With r²SCAN, we obtain for TaCo3In2 (P4/mmm) a G of 77.0 GPa, an E of 198 GPa, a lateral contraction ratio ν of 0.28, a density of 10.9 g/cc, a bulk modulus under hydrostatic loading of 151 GPa and an AU of 0.21.